MgGa (#187) by r²SCAN → cell volume (Z = 1) 38.65 Å³
Al2PSb (#115) by rev-vdW-DF2 → cell volume 100.5 Å³, number of formula units Z 1
La2Au3Ag (#25) by r²SCAN → cell volume 146.7 Å³, number of atoms in the cell 6
Tm5Ru2 (#15) by r²SCAN → cell volume 677.9 Å³, number of formula units Z 4
NiPdP (#189) by r²SCAN → cell volume (Z = 3) 112.2 Å³
Li3TaO4 (#12) by r2SCAN+D3(BJ)-ATM → cell volume (16 atoms) 147.0 Å³
TaMoRuCo (Pmmm) by PBE → cell volume 57.77 Å³, number of atoms in the cell 4
Ga2NSb (#156) by PBE → cell volume 303.0 Å³, number of atoms in the cell 16
Hf3ZrSb4O2 (#38) by r²SCAN → cell volume 661.3 Å³, number of atoms in the cell 20
Al2O3 (#14) by r²SCAN → cell volume (Z = 4) 210.6 Å³, volume per atom 10.53 Å³
C12H12N2O2S2 (P21/c) by r2SCAN+rVV10 → cell volume 589.8 Å³, number of formula units Z 2
KCu2TiCl8 (#2) by r2SCAN+U+rVV10 → cell volume 294.2 Å³, number of atoms in the cell 12